{"formula": "K2Na4Co2O5", "sg": "P42/mnm", "xc": "r2SCAN+U", "field gradient Vzz (K) [×10²¹ V/m²]": -2.18, "field gradient's asymmetry (K)": 0.90, "quadrupole coupling size (K) [MHz]": 3.18, "highest NQR line (K) [MHz]": 1.79, "field gradient Vzz (Co) [×10²¹ V/m²]": 4.14, "field gradient's asymmetry (Co)": 0.52}
{"formula": "barium zinc orthosilicate", "sg": "P63", "xc": "r2SCAN", "field gradient Vzz (Zn) [×10²¹ V/m²]": 3.22, "field gradient's asymmetry (Zn)": 0.60, "quadrupole coupling size (Zn) [MHz]": 9.50, "highest NQR line (Zn) [MHz]": 2.68, "field gradient Vzz (Si) [×10²¹ V/m²]": 0.52, "field gradient's asymmetry (Si)": 0.80}
{"formula": "ScNi15Zn4", "sg": "P4/mmm", "xc": "r2SCAN", "field gradient Vzz (Sc) [×10²¹ V/m²]": -0.04, "field gradient's asymmetry (Sc)": 0.00, "quadrupole coupling size (Sc) [MHz]": 0.229, "highest NQR line (Sc) [MHz]": 0.049}
{"formula": "Na2CaNiF6", "sg": "P21/c", "xc": "r2SCAN+U", "field gradient Vzz (Na) [×10²¹ V/m²]": -0.85, "field gradient's asymmetry (Na)": 0.61, "quadrupole coupling size (Na) [MHz]": 2.13, "highest NQR line (Na) [MHz]": 1.13, "field gradient Vzz (Ca) [×10²¹ V/m²]": 1.29, "field gradient's asymmetry (Ca)": 0.53}
{"formula": "SrFeTeO6", "sg": "P-31c", "xc": "r2SCAN+U", "field gradient Vzz (Te) [×10²¹ V/m²]": 6.60, "field gradient's asymmetry (Te)": 0.62, "field gradient Vzz (O) [×10²¹ V/m²]": 10.1, "field gradient's asymmetry (O)": 0.37, "quadrupole coupling size (O) [MHz]": 6.28, "highest NQR line (O) [MHz]": 1.83}
{"formula": "Zn2WMoO6", "sg": "P21/c", "xc": "r2SCAN+U", "field gradient Vzz (Mo) [×10²¹ V/m²]": 6.11, "field gradient's asymmetry (Mo)": 0.28, "quadrupole coupling size (Mo) [MHz]": 3.25, "highest NQR line (Mo) [MHz]": 0.961}
{"formula": "ordered BaTe0.5Se0.5", "sg": "R-3m", "xc": "r2SCAN+rVV10", "field gradient Vzz (Se) [×10²¹ V/m²]": -1.25, "field gradient's asymmetry (Se)": 0.00}
{"formula": "MgZr3", "sg": "Pmmn", "xc": "r2SCAN", "field gradient Vzz (Mg) [×10²¹ V/m²]": -0.47, "field gradient's asymmetry (Mg)": 0.11, "quadrupole coupling size (Mg) [MHz]": 2.25, "highest NQR line (Mg) [MHz]": 0.674}
{"formula": "YCrIrO6", "sg": "P-31c", "xc": "r2SCAN+U", "field gradient Vzz (O) [×10²¹ V/m²]": 5.99, "field gradient's asymmetry (O)": 0.36, "quadrupole coupling size (O) [MHz]": 3.71, "highest NQR line (O) [MHz]": 1.09}
{"formula": "Ga4SnTe7", "sg": "Pc", "xc": "r2SCAN+rVV10", "field gradient Vzz (Sn) [×10²¹ V/m²]": -10.6, "field gradient's asymmetry (Sn)": 0.59}
{"formula": "FeCoNiPt", "sg": "Pmmm", "xc": "r2SCAN", "field gradient Vzz (Fe) [×10²¹ V/m²]": 1.65, "field gradient Vzz (Co) [×10²¹ V/m²]": -3.66, "field gradient's asymmetry (Co)": 0.12, "quadrupole coupling size (Co) [MHz]": 37.2, "highest NQR line (Co) [MHz]": 7.95}
{"formula": "SrYPt2Ga2", "sg": "P-3m1", "xc": "r2SCAN", "field gradient Vzz (Ga) [×10²¹ V/m²]": 15.2, "field gradient's asymmetry (Ga)": 0.00, "quadrupole coupling size (Ga) [MHz]": 63.0, "highest NQR line (Ga) [MHz]": 31.5}
{"formula": "Sr3Sc2TeO9", "sg": "P-3m1", "xc": "r2SCAN", "field gradient Vzz (Sc) [×10²¹ V/m²]": 0.089, "field gradient's asymmetry (Sc)": 0.00, "quadrupole coupling size (Sc) [MHz]": 0.474, "highest NQR line (Sc) [MHz]": 0.102, "field gradient Vzz (Te) [×10²¹ V/m²]": 0.184, "field gradient's asymmetry (Te)": 0.00}
{"formula": "CsKAuP", "sg": "P21/m", "xc": "r2SCAN+rVV10", "field gradient Vzz (Cs) [×10²¹ V/m²]": -7.96, "field gradient's asymmetry (Cs)": 0.95, "quadrupole coupling size (Cs) [MHz]": 0.661, "highest NQR line (Cs) [MHz]": 0.128, "field gradient Vzz (K) [×10²¹ V/m²]": -0.79, "field gradient's asymmetry (K)": 0.21}
{"formula": "TiNb4Mo3", "sg": "Pmmm", "xc": "r2SCAN", "field gradient Vzz (Ti) [×10²¹ V/m²]": -0.60, "field gradient's asymmetry (Ti)": 0.05, "quadrupole coupling size (Ti) [MHz]": 3.59, "highest NQR line (Ti) [MHz]": 0.770}
{"formula": "RaLaCl4", "sg": "C2/c", "xc": "r2SCAN+rVV10", "field gradient Vzz (Ra) [×10²¹ V/m²]": 15.2, "field gradient's asymmetry (Ra)": 0.32, "field gradient Vzz (La) [×10²¹ V/m²]": -7.87, "field gradient's asymmetry (La)": 0.08, "quadrupole coupling size (La) [MHz]": 39.2, "highest NQR line (La) [MHz]": 8.40}
{"formula": "Sr3NiGa2", "sg": "Pnma", "xc": "r2SCAN", "field gradient Vzz (Ni) [×10²¹ V/m²]": -2.39, "field gradient's asymmetry (Ni)": 0.88, "quadrupole coupling size (Ni) [MHz]": 9.36, "highest NQR line (Ni) [MHz]": 5.25}
{"formula": "Ca2Ni2P", "sg": "C2/c", "xc": "r2SCAN", "field gradient Vzz (Ca) [×10²¹ V/m²]": 3.90, "field gradient's asymmetry (Ca)": 0.79, "quadrupole coupling size (Ca) [MHz]": 3.84, "highest NQR line (Ca) [MHz]": 0.769, "field gradient Vzz (Ni) [×10²¹ V/m²]": 5.17, "field gradient's asymmetry (Ni)": 0.66}
{"formula": "Ba3AsP", "sg": "Cmmm", "xc": "r2SCAN+rVV10", "field gradient Vzz (P) [×10²¹ V/m²]": -1.48, "field gradient's asymmetry (P)": 0.28}
{"formula": "TlCuNpBr6", "sg": "P-31c", "xc": "r2SCAN+U+rVV10", "field gradient Vzz (Br) [×10²¹ V/m²]": -11.5, "field gradient's asymmetry (Br)": 0.41, "quadrupole coupling size (Br) [MHz]": 86.1, "highest NQR line (Br) [MHz]": 44.3}
{"formula": "Zn6Al", "sg": "P4/nbm", "xc": "r2SCAN", "field gradient Vzz (Al) [×10²¹ V/m²]": 1.10, "field gradient's asymmetry (Al)": 0.00, "quadrupole coupling size (Al) [MHz]": 3.89, "highest NQR line (Al) [MHz]": 1.17}
{"formula": "CaCu2F8", "sg": "I422", "xc": "r2SCAN", "field gradient Vzz (Ca) [×10²¹ V/m²]": 0.35, "field gradient's asymmetry (Ca)": 0.02, "quadrupole coupling size (Ca) [MHz]": 0.344, "highest NQR line (Ca) [MHz]": 0.074, "field gradient Vzz (Cu) [×10²¹ V/m²]": -24.2, "field gradient's asymmetry (Cu)": 0.03}
{"formula": "BaBi2Nb2O9", "sg": "Cmc21", "xc": "r2SCAN", "field gradient Vzz (Ba) [×10²¹ V/m²]": -1.04, "field gradient's asymmetry (Ba)": 0.86, "quadrupole coupling size (Ba) [MHz]": 5.92, "highest NQR line (Ba) [MHz]": 3.31, "field gradient Vzz (Bi) [×10²¹ V/m²]": -55.3, "field gradient's asymmetry (Bi)": 0.37}
{"formula": "YMn9Fe3", "sg": "C2/m", "xc": "r2SCAN", "field gradient Vzz (Y) [×10²¹ V/m²]": 3.10, "field gradient's asymmetry (Y)": 0.02}
{"formula": "ordered Zr0.5Ti0.5S3", "sg": "Pm", "xc": "r2SCAN+rVV10", "field gradient Vzz (Zr) [×10²¹ V/m²]": 0.81, "field gradient's asymmetry (Zr)": 0.47, "quadrupole coupling size (Zr) [MHz]": 3.45, "highest NQR line (Zr) [MHz]": 0.994, "field gradient Vzz (Ti) [×10²¹ V/m²]": 0.80, "field gradient's asymmetry (Ti)": 0.71}
{"formula": "ThFe2SiC", "sg": "Cmcm", "xc": "r2SCAN", "field gradient Vzz (Th) [×10²¹ V/m²]": 20.0, "field gradient's asymmetry (Th)": 0.78, "quadrupole coupling size (Th) [MHz]": 1504, "highest NQR line (Th) [MHz]": 412, "field gradient Vzz (Fe) [×10²¹ V/m²]": 1.97, "field gradient's asymmetry (Fe)": 0.36}
{"formula": "Li5Mg2Ag5", "sg": "C2/m", "xc": "r2SCAN", "field gradient Vzz (Mg) [×10²¹ V/m²]": 0.30, "field gradient's asymmetry (Mg)": 0.57, "quadrupole coupling size (Mg) [MHz]": 1.46, "highest NQR line (Mg) [MHz]": 0.414}
{"formula": "Au2SeCl6", "sg": "C2/c", "xc": "r2SCAN+rVV10", "field gradient Vzz (Se) [×10²¹ V/m²]": -8.34, "field gradient's asymmetry (Se)": 0.47}
{"formula": "Mg12Ag6Al", "sg": "R-3", "xc": "r2SCAN", "field gradient Vzz (Al) [×10²¹ V/m²]": 0.62, "field gradient's asymmetry (Al)": 0.00, "quadrupole coupling size (Al) [MHz]": 2.20, "highest NQR line (Al) [MHz]": 0.660}
{"formula": "LaYSb", "sg": "I4/mmm", "xc": "r2SCAN+rVV10", "field gradient Vzz (La) [×10²¹ V/m²]": -3.51, "field gradient's asymmetry (La)": 0.00, "quadrupole coupling size (La) [MHz]": 17.5, "highest NQR line (La) [MHz]": 3.75, "field gradient Vzz (Y) [×10²¹ V/m²]": 1.60, "field gradient's asymmetry (Y)": 0.76}
{"formula": "TmTi2Ga4", "sg": "I4/mmm", "xc": "r2SCAN", "field gradient Vzz (Ti) [×10²¹ V/m²]": -2.53, "field gradient's asymmetry (Ti)": 0.00, "quadrupole coupling size (Ti) [MHz]": 15.1, "highest NQR line (Ti) [MHz]": 3.24, "field gradient Vzz (Ga) [×10²¹ V/m²]": -6.76, "field gradient's asymmetry (Ga)": 0.36}
{"formula": "C2H3KN10O3", "sg": "P21/c", "xc": "r2SCAN+rVV10", "field gradient Vzz (K) [×10²¹ V/m²]": -1.95, "field gradient's asymmetry (K)": 0.89, "quadrupole coupling size (K) [MHz]": 2.85, "highest NQR line (K) [MHz]": 1.60}